r²SCAN+rVV10 with HSE06 band edges predicts that the V_{Cd} defect in CdKSb in #129 (under the most favorable growth conditions for the defect) has a defect formation energy at mid-gap of 1.09 eV.